Ca$_{3}$GeO (Pnma, orthorhombic); r2SCAN; ε$_{s}$ 29.2
Ba3Au4 (Immm); r2SCAN; incompressibility 38 GPa
RbCuH$_{2}$F$_{8}$ (C2/m, monoclinic); r2SCAN; electron occupation of the 4p subshell per rubidium atom 6.0; mean energy of the filled rubidium 4p states measured from the valence band edge -6.10 eV; electron occupation of the 3d subshell per copper atom 8.4; mean energy of the filled copper 3d states measured from the valence band edge -4.92 eV; electron occupation of the 1s subshell per hydrogen atom 0.3; mean energy of the filled hydrogen 1s states measured from the valence band edge -4.96 eV
Fe$_{2}$PaVO$_{8}$ (I$\bar{4}$m2, tetragonal); r2SCAN+U; magnetization M 0.00 Bohr magnetons per atom
MnSn(BO3)2 (R-3), at 300 K; r2SCAN+U; force from third-order IFCs as % of that from second-order IFCs at classical thermal displacements 13; % of heat-carrying phonon scattering from 4ph processes 4; percent of lattice heat conduction due to interband phonon tunneling 2
Ca$_{2}$Pt$_{3}$Al$_{9}$ (Cmcm, orthorhombic); r2SCAN; electric field gradient V$_{zz}$ at Ca -0.13 ×10²¹ V/m²; EFG asymmetry (Ca) 0.95; modulus of the calcium nuclear quadrupole coupling e²Qq/h 0.128 MHz; Ca NQR frequency ν$_{NQR}$ (highest line) 0.025 MHz
a-SiO$_{2}$-Bi$_{2}$O$_{3}$-HfO$_{2}$ (molar ratio 68.6:14.3:17.1); r2SCAN+rVV10 (remark: a learned potential made the glass); density ρ 4.907 g/cm3; Young's modulus of elasticity 62.924 GPa; cation coordination number (mean) 4.483; average distance between bonded atoms 1.883 Å; formation energy -2.724 eV atom⁻¹
Ca$_{6}$Au$_{5}$Sb (Immm, orthorhombic); r2SCAN; closest Ca–Au contact distance 3.06 Å; closest Ca–Sb contact distance 3.18 Å
HfPd$_{2}$Si$_{2}$ (I4/mmm, tetragonal); r2SCAN; electric field gradient V$_{zz}$ at Hf 1.78 ×10²¹ V/m²; EFG asymmetry (Hf) 0.00; modulus of the hafnium nuclear quadrupole coupling e²Qq/h 145 MHz; Hf NQR frequency ν$_{NQR}$ (highest line) 31.0 MHz; electric field gradient V$_{zz}$ at Pd 2.13 ×10²¹ V/m²; EFG asymmetry (Pd) 0.00
CdZn4S3Se2 (R3m); r2SCAN (remark: without LO-TO splitting); highest optical phonon frequency at Γ 336 cm^-1
Cs$_{2}$Ni(NO$_{3}$)$_{4}$ (P$\bar{1}$, triclinic); r2SCAN+U; splitting between the top valence band and the next same-spin band 0.00 eV; energy separation between the spin-up and spin-down valence-band maxima 0.27 eV
Mg$_{3}$MnN$_{3}$ (Cmcm, orthorhombic), P-for-N substitution (P$_\text{N}$) (6-fold site), substitution level 1/12; HSE06; cell parameter a 8.212 Å; unit-cell parameter b 10.13 Å; c-axis lattice parameter 4.300 Å; mean shortest interatomic distance from the doping site 2.139 Å; per-atom volume change ΔV/V$_{0}$ 10.71 %
TmMnO3 (Pnma); r2SCAN+U (remark: 4f moments left out); magnetization M 0.80 Bohr magnetons per atom
CaTi(BO3)2 (R-3), at 300 K; r2SCAN; force from third-order IFCs as % of that from second-order IFCs at classical thermal displacements 14; % of heat-carrying phonon scattering from 4ph processes 5; percent of lattice heat conduction due to interband phonon tunneling 4
BaW(PO$_{4}$)$_{2}$ (C2/m, monoclinic); r2SCAN+U; energy above the hull (EAH) 0.0 meV atom⁻¹; density ρ 4.97 g/cm3
KNiIrF6 (Imma); r2SCAN+U shifted to the HSE06 gap; absorption threshold for vertical transitions at α = 1 μm⁻¹ 4.24 eV; theoretical E$_{onset}$ − E$_{g}$ 0.25 eV; absorption threshold for vertical transitions at α = 10 μm⁻¹ 4.79 eV; α at 589 nm (direct transitions only) 0.00 per μm; theoretical maximum power conversion efficiency of a 0.5 μm thick solar cell from direct absorption 0.0 %
Cs$_{9}$Pt$_{3}$In$_{5}$ (P$\bar{6}$m2, hexagonal), wavelength: 633, thickness: 10; r2SCAN; minimum plasma energy over polarizations 0.87 eV; E$_{p}$,mid/E$_{p}$,max of the three principal plasma energies 1; transparency bandwidth above the lowest plasmon energy 0.00 eV; optical reflectance for 633 nm light 35 %; Q$_{LSP}$ (−ε′/ε″) at 633 nm 0.14; L* 63
CoC2N4H2 (Pnnm); r2SCAN; slope of E$_{g}$ versus pressure -39.6 meV/GPa; theoretical volume deformation potential of the band gap a$_{V}$ 1.38 eV; theoretical hydrostatic deformation potential of the lowest direct gap (dE/d ln V) 1.38 eV; d ln M/d ln V -0.03; bulk modulus (K) 34.9 GPa
scheelite-type barium tungsten oxide, N-for-O substitution (N$_\text{O}$); r2SCAN with HSE06 band edges; 0–0 transition energy for electron capture starting from charge state 0 3.62 eV; lattice relaxation energy for electron capture by the 0 charge state 0.92 eV; average vibrational quantum for electron capture by a centre of charge 0 70 meV; lower-bound estimate of the Huang–Rhys parameter S for electron trapping in charge state 0 13.2; peak photon energy emitted if electron capture by the 0 charge state is radiative 2.70 eV
Ga4NAs2Bi (I-42m); PET-OMat-S (machine-learned potential) (remark: without LO-TO splitting); highest optical phonon frequency at Γ 485 cm^-1
Na$_{2}$LaTcN$_{4}$ (Pmn2$_{1}$, orthorhombic); r2SCAN; average volume per atom 16.8 Å³ per atom
Ba4Ru3O10 (Cmce); HSE06; modulus of elasticity in shear (isotropic) 49.0 GPa; isotropic Young's modulus 128 GPa; effective isotropic Poisson ratio 0.302; C$_{11}$ 187 GPa; C$_{12}$ 76.2 GPa; C$_{13}$ 66.9 GPa
ScZr$_{2}$Fe$_{4}$Ge$_{4}$ (Immm, orthorhombic); r2SCAN; electric field gradient V$_{zz}$ at Sc -1.07 ×10²¹ V/m²; EFG asymmetry (Sc) 0.20; modulus of the scandium nuclear quadrupole coupling e²Qq/h 5.70 MHz; Sc NQR frequency ν$_{NQR}$ (highest line) 1.22 MHz; electric field gradient V$_{zz}$ at Zr -5.36 ×10²¹ V/m²; EFG asymmetry (Zr) 0.16
Sc$_{2}$ZrRu$_{5}$B$_{2}$ (P4/mbm, tetragonal); r2SCAN; N_3d(E$_{F}$) of Sc in states/(eV·Sc atom) 0.34; N_4d(E$_{F}$) of Zr in states/(eV·Zr atom) 0.34; N_4d(E$_{F}$) of Ru in states/(eV·Ru atom) 0.83; N_2p(E$_{F}$) of B in states/(eV·B atom) 0.19
K$_{2}$NaGaSb$_{2}$ (Ibam, orthorhombic); r2SCAN+rVV10; electric field gradient V$_{zz}$ at Sb -23.6 ×10²¹ V/m²; EFG asymmetry (Sb) 0.28; modulus of the antimony nuclear quadrupole coupling e²Qq/h 310 MHz; Sb NQR frequency ν$_{NQR}$ (highest line) 91.5 MHz
Na2CuAs (Cmcm), +2% uniaxial strain along [001]; SevenNet-l3i5 (machine-learned potential) (remark: without LO-TO splitting); highest optical phonon frequency at Γ 261 cm^-1
Ca(111) on PdCoO2(01−12) (delafossite structure); r2SCAN+rVV10; interfacial separation 1.30 Å
ScNiCu$_{4}$ (F$\bar{4}$3m, cubic); r2SCAN; real part of the dielectric constant at a wavelength of 633 nm -14; imaginary dielectric function ε$_{2}$(633 nm) 23
CsKAg4Te2Se (C2/m); r2SCAN+rVV10; average volume per atom 29.0 Å³ per atom
ZnO (zinc monoxide), N-Zn pair (N$_\text{O}$–Zn$_\text{i}$); PBE0; ε(+2/+1) − E$_{v}$ 0.49 eV
Ti$_{5}$MnSb$_{2}$ (I4/mcm, tetragonal); r2SCAN; modulus of the antimony nuclear quadrupole coupling e²Qq/h 177 MHz; Sb NQR frequency ν$_{NQR}$ (highest line) 47.3 MHz
VNi$_{2}$P$_{3}$ (Pmc2$_{1}$, orthorhombic); r2SCAN (remark: metallic, and in good metals electrons carry most of the heat); B/G ratio 1.87; longitudinal wave speed c$_{L}$ 7.10 km/s; shear wave velocity 3.97 km/s; mean acoustic wave velocity 4.42 km/s; Θ$_{D}$ 572 K; minimum lattice thermal conductivity 1.6 W m⁻¹ K⁻¹